crystal  space group  functional  calculated least direct gap [eV]
GeMn2O4  Pbam  hybrid DFT (HSE06)  2.43
C11H11NO4  P21  r2SCAN+rVV10  4.58